Simulation summary

| compound | symmetry | case | theory | result |
|---|---|---|---|---|
| CoTiO3 | R-3 | (10-11) surface, ending in O over Co | r2SCAN+U | vertical relaxation of surface oxygen (negative towards the centre of the slab) -0.07 Å |
| La-Ni-Ga compound La3Ni4Ga2 | C2/m | (001)-oriented surface, top layer La, then Ni | r2SCAN | vertical relaxation of surface lanthanum (negative towards the centre of the slab) 0.08 Å |
| manganese tantalum sulfide (MnTa4S8) | P6_3/mmc | (0001)-oriented surface, top layer a half-occupied layer of Mn, then 4 S | r2SCAN | vertical relaxation of surface manganese (negative towards the centre of the slab) -0.34 Å |
| gold aluminum sulfide (AuAlS2) | P6_3/mmc | (10-10)-oriented surface, top layer AuS2, then 2 Al | r2SCAN | vertical relaxation of surface gold (negative towards the centre of the slab) -0.14 Å; vertical relaxation of surface sulfur (negative towards the centre of the slab) 0.05 Å |
| KBH4 | P42/nmc | (100) surface, ending in H over KBH2 | r2SCAN | vertical relaxation of surface hydrogen (negative towards the centre of the slab) -0.07 Å |
| cobalt chromium oxide (CoCrO4) | Cmcm | (112)-oriented surface, top layer O, then O | r2SCAN+U | vertical relaxation of surface oxygen (negative towards the centre of the slab) 0.21 Å |
| Ba7Ir6O19 | C2/m | (201) surface, ending in BaO over Ir | r2SCAN | vertical relaxation of surface oxygen (negative towards the centre of the slab) -0.16 Å; vertical relaxation of surface barium (negative towards the centre of the slab) -0.27 Å |
| ilmenite NiO3Ti (0001) surface | - | top layer Ni, then 3 O | r2SCAN+U | vertical relaxation of surface nickel (negative towards the centre of the slab) -0.51 Å |
| potassium gold sulfide (KAuS5) | Ibam | (010)-oriented surface, top layer S, then 2 S and AuS2 | r2SCAN | vertical relaxation of surface sulfur (negative towards the centre of the slab) -0.04 Å |
| CdSe | Fm-3m | (111) surface, ending in half a plane of Se over Cd | r2SCAN | vertical relaxation of surface selenium (negative towards the centre of the slab) -0.05 Å |
| As2Ge3Se6 (0001) surface | R-3m | top layer Se, then As | r2SCAN+rVV10 | vertical relaxation of surface selenium (negative towards the centre of the slab) -0.01 Å |
| magnesium nickel oxide (MgNiO3) | R-3 | (10-14)-oriented surface, top layer O, then 2 O | r2SCAN+U | vertical relaxation of surface oxygen (negative towards the centre of the slab) -0.07 Å |
| platinum boride (Pt2B) | Pnnm | (100)-oriented surface, top layer a half-occupied layer of B, then 2 Pt | r2SCAN | vertical relaxation of surface boron (negative towards the centre of the slab) -0.71 Å |
| Y2B3C2 | Cmmm | (001) surface, ending in half a plane of Y over B3C2 | r2SCAN | vertical relaxation of surface yttrium (negative towards the centre of the slab) -0.25 Å |
| yttrium osmium iodide (Y6OsI10) | P-1 | (010)-oriented surface, top layer I, then I and YI | r2SCAN+rVV10 | vertical relaxation of surface iodine (negative towards the centre of the slab) 0.03 Å |
| MoO6Si2 (11-1) surface | C2/c | top layer O, then Si | r2SCAN+U | vertical relaxation of surface oxygen (negative towards the centre of the slab) -0.18 Å |
| ordered Hf0.75Ti0.25N (01-18) surface | R-3m | top layer Hf3TiN4, then Hf3TiN4 | r2SCAN | vertical relaxation of surface hafnium (negative towards the centre of the slab) -0.09 Å; vertical relaxation of surface titanium (negative towards the centre of the slab) -0.22 Å |
| Sr-Pd-Zn compound Sr3Pd3Zn | Cmcm | (100)-oriented surface, top layer Sr3Pd3Zn, then Sr3Pd3Zn | r2SCAN | vertical relaxation of surface zinc (negative towards the centre of the slab) -0.24 Å |
| Co-Ni-Al compound CoNiAl2 | P4/mmm | (001)-oriented surface, top layer a half-occupied layer of Ni, then Al | r2SCAN | vertical relaxation of surface nickel (negative towards the centre of the slab) -0.15 Å |
| C8H10K2N2Zn | C2/c | (11-1) surface, ending in H over half a plane of H, H and C | r2SCAN+rVV10 | vertical relaxation of surface hydrogen (negative towards the centre of the slab) 0.01 Å |
| SrIr4B4 | P42/n | (100) surface, ending in half a plane of Sr over Ir | r2SCAN | vertical relaxation of surface strontium (negative towards the centre of the slab) -0.08 Å |
| Sr-Mg-Cu compound Sr2Mg3Cu2 | C2/m | (001)-oriented surface, top layer a half-occupied layer of Mg, then Cu | r2SCAN | vertical relaxation of surface magnesium (negative towards the centre of the slab) -0.10 Å |
| K2Nb3O5Cl7 | C2/c | (100) surface, ending in K over 3 Cl | r2SCAN | vertical relaxation of surface potassium (negative towards the centre of the slab) -0.77 Å |
| chalcopyrite AgGaSe2 (110) surface | - | top layer Se, then AgGa | r2SCAN+rVV10 | vertical relaxation of surface selenium (negative towards the centre of the slab) 0.44 Å |
| UAsP | P4/nmm | (001) surface, ending in half a plane of As over U | r2SCAN | vertical relaxation of surface arsenic (negative towards the centre of the slab) -0.76 Å |
| tantalum vanadium boride (TaV2B6) | P6/mmm | (11-21)-oriented surface, top layer 3 B, then TaV2 | r2SCAN | vertical relaxation of surface boron (negative towards the centre of the slab) -0.04 Å |
| zinc manganese oxide (ZnMn3O7) | R-3 | (10-14)-oriented surface, top layer a half-occupied layer of O, then O, a half-occupied layer of Zn, Mn, a half-occupied layer of O and Mn | r2SCAN+U | vertical relaxation of surface oxygen (negative towards the centre of the slab) -0.03 Å |
| La6P3S2Se (001) surface | C2/m | top layer a half-occupied layer of P, then La and S | r2SCAN+rVV10 | vertical relaxation of surface phosphorus (negative towards the centre of the slab) -0.10 Å |
| B6Ba2MgO12 (10-11) surface | R-3 | top layer O, then O and 2 B | r2SCAN | vertical relaxation of surface oxygen (negative towards the centre of the slab) -0.85 Å |
| spinel Cu2GeO4 (001) surface | I4_1/amd | top layer a half-occupied layer of Cu, then 2 O | r2SCAN | vertical relaxation of surface copper (negative towards the centre of the slab) -0.81 Å |
| barium iridium boride (BaIr2B2) | I4/mmm | (001)-oriented surface, top layer a half-occupied layer of Ba, then B | r2SCAN | vertical relaxation of surface barium (negative towards the centre of the slab) -0.27 Å |
| CCsNS (100) surface | Pnma | top layer S, then C (out of CsC), N, Cs (out of CsC) and S | r2SCAN+rVV10 | vertical relaxation of surface sulfur (negative towards the centre of the slab) -0.19 Å |